Calculated properties

HSE06+SOC run on Sr5As4 in Cmce finished: undoped Seebeck coefficient with scattering by density of states (600 K) = 605 μV/K, undoped Seebeck coefficient with scattering by density of states (900 K) = 382 μV/K
r2SCAN and r2SCAN+rVV10 run on AgInTeSe in #9 finished: static permittivity = 11.9
DFT (r2SCAN) run on Na2Si3O7·H2O in #14 finished: mean Bader charge (Na) = 0.89 e, mean Bader charge (H) = 0.61 e, mean Bader charge (Si) = 3.34 e, mean Bader charge (O) = -1.63 e
DFT (r2SCAN) run on tetragonal Mn2Sb in #129, neutral missing Mn atom, Wyckoff 2a, (x, y, z) = (0.75, 0.25, 0), Mn-rich chemical potentials finished: unrelaxed formation energy = 0.33 eV, change of net moment = 3.4 μB
DFT (r2SCAN) run on AgAsO3 in #12 finished: mean electron mass = 0.28 m_e
DFT (r2SCAN) run on SrAg2SnGe in #107 finished: interband ε2 (0.5 eV) = 27, interband ε2 (0.75 eV) = 19, interband ε2 (1 eV) = 12, interband ε2 (1.25 eV) = 9.8, interband ε2 (1.5 eV) = 8.1, interband ε2 (2 eV) = 9.1
DFT (r2SCAN) run on KZnAlF6 in #62 finished: quadrupole coupling size (Zn) = 15.8 MHz, highest NQR line (Zn) = 4.46 MHz, field gradient Vzz (Al) = 1.34 ×10²¹ V/m², field gradient's asymmetry (Al) = 0.21, quadrupole coupling size (Al) = 4.76 MHz, highest NQR line (Al) = 1.41 MHz
DFT (r2SCAN) run on spinel CuCrTiS4 in #74 finished: shear modulus = 43 GPa, Young's modulus = 112 GPa
DFT (r2SCAN) run on Cs2Zn3RhF12 in #166 finished: electrons per atom (filled shells, Cs 5p) = 6.0, band centre from the Fermi level (filled shells, Cs 5p) = -6.30 eV, electrons per atom (filled shells, Zn 3d) = 9.9, band centre from the Fermi level (filled shells, Zn 3d) = -3.64 eV, electrons per atom (filled shells, Rh 4d) = 6.7, band centre from the Fermi level (filled shells, Rh 4d) = -3.39 eV
DFT (PBEsol) run on RbCsI2O6 in #6 finished: lowest optical phonon at the zone centre (negative if imaginary) = 44.82 cm⁻¹, mean electronic relative permittivity = 3.792, long-wavelength refractive index (mean over directions) = 1.947
DFT (r2SCAN) run on Ba2Ag2Zn in C2/m finished: mean Bader charge (Ba) = 1.15 e, mean Bader charge (Ag) = -0.95 e, mean Bader charge (Zn) = -0.40 e
DFT (r2SCAN) run on (1 1 0)-oriented CaMgYZn surface in #216, d_slab = 10.4 Å finished: work function = 3.48 eV